Calculated properties

Ba3Sr3Zn2CdGe3 (space group Imm2) was studied in r²SCAN, where its unit-cell volume (24 atoms) equals 753.8 Å³. orthorhombic NbTaK<sub>2</sub>O<sub>6</sub> (space group Imm2) was studied in r²SCAN, where its unit-cell volume equals 256.9 Å³ and its number of formula units Z equals 2. Within r2SCAN+rVV10, elpasolite LuLiCs<sub>2</sub>Cl<sub>6</sub> is found to have a unit-cell volume of 1094 Å³ and a number of formula units Z of 4. Within r2SCAN+rVV10, monoclinic SbAsTe<sub>3</sub> (space group C2/m) is found to have a unit-cell volume (20 atoms) of 621.4 Å³ and a volume per atom of 31.07 Å³. Within HSE, tetragonal Ag<sub>4</sub>MgCaSe<sub>8</sub> (space group I-4) is found to have a unit-cell volume of 662.4 Å³ and a number of atoms in the cell of 28. rhombohedral GaAl<sub>2</sub>TiO<sub>6</sub> (space group R3) was studied in GGA-PBEsol, where its unit-cell volume (hexagonal axes) equals 281.7 Å³, its number of formula units Z equals 3 and its volume per atom equals 9.390 Å³. Within GGA-PBEsol, monoclinic InZnAu<sub>6</sub>Sc<sub>8</sub> (space group C2/m) is found to have a unit-cell volume (Z = 2) of 613.0 Å³. rhombohedral MgRbN<sub>3</sub>O<sub>6</sub> (space group R3) was studied in SevenNet-0 (machine-learned potential), where its unit-cell volume (hexagonal axes, Z = 3) equals 458.7 Å³.